With r2SCAN meta-GGA, we obtain for triclinic lithium titanyl phosphate a bulk modulus of 91 GPa.